{"formula": "MnP-type FeAs", "sg": "Pnma", "xc": "DFT (r2SCAN)", "energy of formation [eV/atom]": -0.1, "experiment": "formation enthalpy -43.51 kJ/mol, or -0.2255 eV/atom (westerveldite, 298.15 K)"}
{"formula": "La2Ni4ZnAs3", "sg": "P-4m2, No. 115", "xc": "DFT (r2SCAN)", "energy of formation [eV/atom]": -0.8}
{"formula": "PdPt3Cu4", "sg": "Im-3m, No. 229", "xc": "DFT-PBEsol", "energy of formation [eV/atom]": -0.1}
{"formula": "alpha-Cu(IO3)2", "xc": "r2SCAN+U", "energy of formation [eV/atom]": -0.5, "experiment": "Cu(IO3)2 (phase not stated): formation enthalpy -389.5 kJ/mol (298 K)"}